Computed values

compound, symmetry, functional, result
La2CuInSe5, Pnma, DFT-r2SCAN, volume of the unit cell 883.4 Å³; number of formula units Z 4
K2SrNpF8, #47, r2SCAN+U, cell volume V 201.2 Å³; number of formula units Z 1
HfTiNbN3, #156, PET-MAD-S 1.6 (machine-learned potential), unit cell volume 64.19 Å³; number of formula units Z 1; volume per atom 10.70 Å³
Li2Mo2O5(SeO3)2, #31, r2SCAN+rVV10, cell volume V 2599 Å³; number of formula units Z 12
Cs2AgAsBr6, #225, DFT-PBEsol, cell volume (Z = 4) 1261 Å³
Si7Ge, #215, Tersoff (force field), unit cell volume 162.7 Å³; number of atoms in the cell 8
HfWTi2O8, #47, MACE-MPA-0 (machine-learned potential), conventional cell volume 140.3 Å³; number of atoms in the cell 12
Sn2PbSiO8, #12, PET-MAD-S 1.6 (machine-learned potential), volume of the unit cell (Z = 2) 271.4 Å³
Ba3CaZn2N2Sb2, #6, DFT-PBEsol, conventional cell volume (10 atoms) 262.8 Å³
MgHgTh2N4, #25, MACE-MPA-0 (machine-learned potential), unit cell volume 133.3 Å³; number of formula units Z 1
In2HfN3, #164, PET-OMat-S (machine-learned potential), unit cell volume 80.88 Å³; number of atoms in the cell 6
LiMg4Cd2Ga, #140, DFT-r2SCAN, cell volume 649.6 Å³; number of formula units Z 4
LiMg2Zn3Be3ScSe10, Pm, DFT-r2SCAN, unit-cell volume (Z = 1) 422.6 Å³
Li3TcO5, #9, DFT-r2SCAN, unit-cell volume (36 atoms) 402.1 Å³
TmPd2Si, #62, DFT-r2SCAN, unit cell volume 272.3 Å³; number of formula units Z 4
TiO2, C2/m, DFT-r2SCAN, unit-cell volume 1524 Å³; number of formula units Z 40